Simulation summary

| Crystal | Space group | Theory | Remark | Result |
|---|---|---|---|---|
| rhombohedral LiGaTe2 | R-3m, #166 | PBE | - | unit cell volume (hexagonal axes, Z = 3) 299.7 Å³ |
| orthorhombic Ho2Ni2Al | Immm, #71 | r2SCAN | - | volume of the conventional unit cell (10 atoms) 181.8 Å³ |
| FrKNaBi | P-3m1 | PBEsol | - | unit-cell volume 351.7 Å³; number of formula units Z 2 |
| tetragonal CaPbHf2O6 | P4/mmm, #123 | MACE-MPA-0 (machine-learned potential) | - | unit cell volume 140.7 Å³; number of atoms in the cell 10; volume per atom 14.07 Å³ |
| tetragonal Ta5Ga3 | I4/mcm, #140 | r2SCAN | - | cell volume (32 atoms) 531.6 Å³ |
| thortveitite-type In2Si2O7 | - | MACE-MPA-0 (machine-learned potential) | - | conventional cell volume 273.7 Å³; number of atoms in the cell 22; volume per atom 12.44 Å³ |
| KCeMo2O8 | P-3m1 | r2SCAN+U | - | cell volume 238.6 Å³; number of formula units Z 1 |
| V2CN | P-6m2 | PBEsol | - | cell volume V 40.06 Å³; number of atoms in the cell 4 |
| hexagonal Ta2V3Ge | P63/mmc, #194 | r2SCAN | - | volume of the unit cell 179.0 Å³; number of formula units Z 2 |
| Y3GaAlN5 | Cm | PBEsol | - | unit cell volume 247.5 Å³; number of formula units Z 2; volume per atom 12.38 Å³ |
| rhombohedral Na3ZnF6 | R3, #146 | r2SCAN+SOC | - | volume of the unit cell (hexagonal axes, Z = 3) 381.0 Å³; volume per atom 12.70 Å³ |
| Ti4WMoAl2 | P4/mmm | r2SCAN | - | volume of the unit cell 127.1 Å³; number of formula units Z 1; volume per atom 15.89 Å³ |
| monoclinic CdTeAt | C2/m, #12 | r2SCAN+rVV10 | - | conventional cell volume (Z = 4) 460.4 Å³ |
| hexagonal NbAl2 | P6/mmm, #191 | SevenNet-0 (machine-learned potential) | doubtful: it relaxed to a cell whose proportions differ from the given one's by over 8% | cell volume V (3 atoms) 49.59 Å³; volume per atom 16.53 Å³ |
| tetragonal AuCuGa2Se4 | I-42m, #121 | HISS | - | cell volume V (16 atoms) 366.4 Å³ |
| trigonal Zr4C3Bi2 | P-3m1, #164 | r2SCAN+rVV10 | - | unit cell volume 165.2 Å³; number of atoms in the cell 9 |
| K2AgAuZrTe4 | C222 | PBEsol | - | cell volume V 572.6 Å³; number of atoms in the cell 18 |
| rhombohedral CdIn2SiO6 | R3, #146 | PBEsol | - | cell volume V (hexagonal axes, Z = 6) 670.9 Å³ |
| orthorhombic C3H5As3O8 | Cmc21, #36 | LDA | - | volume of the conventional unit cell (76 atoms) 814.3 Å³; volume per atom 10.71 Å³ |
| orthorhombic Hf2P2TeSe | Imm2, #44 | BEEF-vdW | - | unit cell volume 242.6 Å³; number of formula units Z 2 |
| tetragonal YAuIn5 | P4/mmm, #123 | HSE06 | - | unit cell volume 171.5 Å³; number of atoms in the cell 7 |
| bcc Si | Im-3m, #229 | PET-MAD-S 1.6 (machine-learned potential) | - | cell volume 28.26 Å³; number of atoms in the cell 2 |
| monoclinic C4H4N8O2 | P21/c, #14 | rVV10 | - | volume of the conventional unit cell 356.0 Å³; number of atoms in the cell 36 |
| trigonal MgBe2P2 | P-3m1, #164 | HSE06 | - | volume of the conventional unit cell 70.88 Å³; number of atoms in the cell 5 |
| monoclinic SnHf2SiO8 | C2/m, #12 | PET-OMat-S (machine-learned potential) | - | cell volume 274.3 Å³; number of formula units Z 2 |
| orthorhombic ThFe3Al2 | Cmmm, #65 | r2SCAN | - | unit cell volume 198.8 Å³; number of formula units Z 2; volume per atom 16.57 Å³ |
| rhombohedral Ce3VO6 | R-3, #148 | r2SCAN | - | cell volume (hexagonal axes, Z = 6) 901.2 Å³ |
| orthorhombic TiSnTe4 | P2221, #17 | PET-MAD-S 1.6 (machine-learned potential) | - | volume of the conventional unit cell (12 atoms) 373.7 Å³; volume per atom 31.14 Å³ |
| tetragonal Ba2BeB6O12 | I-42m, #121 | r2SCAN | - | conventional cell volume 578.8 Å³; number of atoms in the cell 42 |
| KNaMgCdBi2 | Pmm2 | LDA | - | unit-cell volume 176.6 Å³; number of formula units Z 1 |
| β-BiAsO4 | - | PET-MAD-S 1.6 (machine-learned potential) | - | unit cell volume (24 atoms) 303.0 Å³ |
| trigonal Pb2SiGe3 | P3m1, #156 | PBEsol | - | unit cell volume 167.5 Å³; number of formula units Z 1; volume per atom 27.92 Å³ |